Computed values

2H-LiNbSe2 in P63/mmc was studied in r2SCAN+D4, where its unit cell volume equals 144.1 Å³, its number of formula units Z equals 2 and its volume per atom equals 18.01 Å³.

Within PBE0, LiLa2LuSi2O8F2 in P21 is found to have a cell volume of 410.2 Å³ and a number of atoms in the cell of 32.

CaZn6 in Pnma was studied in r²SCAN, where its unit cell volume (Z = 4) equals 457.2 Å³.

La5Pt2 in C2/c was studied in r²SCAN, where its unit-cell volume (Z = 4) equals 885.6 Å³.

MoAl3 in P4/mmm was studied in GGA-PBEsol, where its volume of the unit cell (Z = 1) equals 62.16 Å³.

CsKPdH2 in Pnma was studied in r²SCAN, where its volume of the conventional unit cell equals 509.0 Å³ and its number of atoms in the cell equals 20.

Within LAK, Pd3Pb in Pm-3m is found to have a volume of the conventional unit cell of 74.16 Å³, a number of atoms in the cell of 4 and a volume per atom of 18.54 Å³.

monoclinic AgO was studied in LDA, where its unit-cell volume (Z = 4) equals 101.7 Å³.

Within optB86b-vdW, Au5Sn in R32 is found to have a cell volume (hexagonal axes) of 331.0 Å³ and a number of atoms in the cell of 18.

Within PET-MAD-S 1.6 (machine-learned potential), YPd6Zn5 in Cmmm is found to have a volume of the conventional unit cell of 364.0 Å³ and a number of formula units Z of 2.

Within r²SCAN, InGaTe3 in P63/mmc is found to have a unit-cell volume (Z = 2) of 322.6 Å³ and a volume per atom of 32.26 Å³.

Within PET-OMAD-S (machine-learned potential), B4Al2PSb5 in P3m1 is found to have a unit-cell volume (12 atoms) of 238.1 Å³.

MnI2 in C2/m was studied in rVV10, where its unit cell volume equals 200.3 Å³ and its number of atoms in the cell equals 6.

Within GGA-PBEsol, MnFeAu4Zn2 in P4/mmm is found to have a unit cell volume (Z = 1) of 121.3 Å³.

Within LAK, HfSi3O8 in C2/m is found to have a volume of the conventional unit cell of 214.5 Å³ and a number of atoms in the cell of 24.

Hf8O13Se3 in P1 was studied in r²SCAN, where its unit cell volume equals 317.8 Å³, its number of formula units Z equals 1 and its volume per atom equals 13.24 Å³.

Within r²SCAN, NaTi2VO6 in Amm2 is found to have a volume of the unit cell (Z = 4) of 490.8 Å³.

Lu4AsS3 in I4/mmm was studied in r2SCAN+rVV10, where its volume of the unit cell (16 atoms) equals 319.5 Å³.

Nd2Ni2GeSi in P-6m2 was studied in PBEsol+U, where its conventional cell volume equals 115.6 Å³ and its number of formula units Z equals 1.

Mg3ZnO4 in Cm was studied in r²SCAN, where its volume of the conventional unit cell equals 188.8 Å³ and its number of formula units Z equals 2.

Within r²SCAN, Na3Ba2Si2 in Cmmm is found to have a unit cell volume of 507.5 Å³, a number of atoms in the cell of 14 and a volume per atom of 36.25 Å³.

arsenopyrite-type FeAsSe was studied in r²SCAN, where its conventional cell volume (12 atoms) equals 188.3 Å³ and its volume per atom equals 15.69 Å³.

B4P2AsSb in Amm2 was studied in PET-OMat-S (machine-learned potential), where its volume of the conventional unit cell equals 221.6 Å³ and its number of formula units Z equals 2.

Within GGA-PBEsol, HgSc2Se4 in P-42m is found to have a volume of the conventional unit cell (7 atoms) of 198.0 Å³.